Li1 Na2 O4 P1 (Pc) was studied in r²SCAN, where its volume of the unit cell equals 190.2 Å³, its number of formula units Z equals 2 and its volume per atom equals 11.89 Å³.
Au1 Pd3 Se1 Tl2 (P4/nmm) was studied in r2SCAN+rVV10, where its cell volume equals 274.7 Å³ and its number of atoms in the cell equals 14.
Ga3 Nb5 (I4/mcm) was studied in GGA-PBEsol, where its unit cell volume equals 526.4 Å³, its number of formula units Z equals 4 and its volume per atom equals 16.45 Å³.
Mn1 Na1 O4 Sb1 (P4₃22) was studied in PBE+U, where its unit cell volume equals 368.2 Å³ and its number of formula units Z equals 4.
Within GGA-PBE, W (Im3̄m) is found to have a unit cell volume (2 atoms) of 32.25 Å³.
brownmillerite Sr₂In₂O₅ was studied in r2SCAN+rVV10, where its cell volume equals 555.8 Å³ and its number of formula units Z equals 4.
Within GGA-PBEsol, ordered CaGeSe₁.₅Te₁.₅ (Cm) is found to have a conventional cell volume (20 atoms) of 552.1 Å³.
Cr4 Rb1 Se8 Ti1 (C2/m) was studied in r²SCAN, where its cell volume equals 621.9 Å³ and its number of formula units Z equals 2.
Within r2SCAN+rVV10, Sr2Au2Bi (Cmmm) is found to have a cell volume (10 atoms) of 278.8 Å³ and a volume per atom of 27.88 Å³.
Within SevenNet-0 (machine-learned potential), C1 La5 Se4 (I4) is found to have a volume of the unit cell of 539.5 Å³, a number of formula units Z of 2 and a volume per atom of 26.98 Å³.
BaB2C4 (C2) was studied in r²SCAN, where its unit-cell volume equals 186.3 Å³ and its number of atoms in the cell equals 14.
Within GGA-PBE, L10 AuPd is found to have a unit cell volume (2 atoms) of 33.10 Å³ and a volume per atom of 16.55 Å³.
Within r2SCAN+rVV10, Ba11Sb4Te5 (Cc) is found to have a volume of the conventional unit cell (80 atoms) of 3362 Å³.
Within GGA-PBEsol, SrYMg4Pt2 (Amm2) is found to have a volume of the conventional unit cell of 360.0 Å³ and a number of atoms in the cell of 16.
C15 ZrMo₂ was studied in r²SCAN, where its cell volume equals 438.5 Å³ and its number of formula units Z equals 8.
In1 Li2 Pb1 (Fm3̄m) was studied in revPBE, where its unit-cell volume (Z = 4) equals 354.0 Å³ and its volume per atom equals 22.12 Å³.
Within GGA-PBEsol, C11b Cr2Al (I4/mmm) is found to have a volume of the unit cell (6 atoms) of 73.17 Å³.
Within r²SCAN, As1 Sc4 Se3 (I4/mmm) is found to have a unit cell volume of 326.9 Å³ and a number of atoms in the cell of 16.
Within GGA-PBE, CoPdSi (F-43m) is found to have a unit cell volume (Z = 4) of 166.7 Å³.
K3 Pm1 Se6 Y2 (C2/m) was studied in r2SCAN+rVV10, where its unit cell volume (24 atoms) equals 697.2 Å³ and its volume per atom equals 29.05 Å³.
Within r2SCAN+D3(BJ), Mo2 S7 Se1 Ta2 (Cm) is found to have a conventional cell volume of 456.3 Å³ and a number of formula units Z of 2.
Within DFT-LDA, Mo1 Ru1 Ta1 V1 (P4mm) is found to have a unit cell volume (4 atoms) of 58.13 Å³.
Cr1 Ni5 (P6̄2m) was studied in HISS (remark: doubtful), where its cell volume V (Z = 1) equals 72.49 Å³.
Os2 Sc1 Ta1 (P4/mmm) was studied in r²SCAN, where its cell volume V equals 64.88 Å³ and its number of atoms in the cell equals 4.
Al1 Mo2 (P3̄m1) was studied in PET-MAD-S 1.6 (machine-learned potential), where its cell volume equals 46.01 Å³ and its number of formula units Z equals 1.
CuRhO2 (P63/mmc) was studied in PET-MAD-S 1.6 (machine-learned potential), where its cell volume equals 93.70 Å³ and its number of formula units Z equals 2.
Ba11 Bi4 Te5 (Cc) was studied in r2SCAN+rVV10, where its unit cell volume (80 atoms) equals 3430 Å³.
Within DFT-LDA, MgHfRh4Zn2 (P4/mmm) is found to have a cell volume of 111.7 Å³ and a number of atoms in the cell of 8.
Within GGA-PBEsol, Hf1 O8 Sn3 (P2/m) is found to have a volume of the unit cell (Z = 1) of 147.1 Å³ and a volume per atom of 12.26 Å³.
Au5 Ba3 Mg1 (Pmmn) was studied in r²SCAN, where its volume of the unit cell equals 1041 Å³ and its number of formula units Z equals 4.
YNi4Si (Cmmm) was studied in r²SCAN, where its volume of the conventional unit cell equals 159.8 Å³, its number of atoms in the cell equals 12 and its volume per atom equals 13.32 Å³.
Within r²SCAN, Ag1 Cu3 Ga8 V2 Zr2 (Fmm2) (remark: doubtful: the cells may be in different spin or electronic states, so their differences needn't come from the stated change) is found to have a cell volume V of 994.4 Å³ and a number of atoms in the cell of 64.